Simulation summary

ZrPbPI (space group R3m) by MACE-MPA-0 (machine-learned potential) (remark: doubtful: it relaxed to a cell whose proportions differ from the given one's by over 8%) → unit cell volume (hexagonal axes) 385.6 Å³, number of atoms in the cell 12
TaTl3Se4 (space group I-43m) by r²SCAN → unit cell volume (16 atoms) 507.2 Å³, volume per atom 31.70 Å³
GaIr3Y2 (space group R-3m) by SevenNet-l3i5 (machine-learned potential) → unit cell volume (hexagonal axes, 18 atoms) 326.7 Å³
A15 V3Sb (space group Pm-3n) by rev-vdW-DF2 → unit cell volume (8 atoms) 117.5 Å³, volume per atom 14.69 Å³